Computed values

When orthorhombic TiCu$_2$ in #63 is calculated with EAM (force field) (remark: doubtful: it relaxed to a cell whose proportions differ from the given one's by over 8%), the cell volume V is 166.6 Å³, the number of atoms in the cell is 12 and the volume per atom is 13.88 Å³.